Calculated properties

| crystal | space group | system | method | lowest E<sub>f</sub>(Nb_Te + Te_Nb) [eV] |
|---|---|---|---|---|
| KNbTe2 | P63/mmc | elements: Nb and Te | r2SCAN+rVV10 | 5.53 |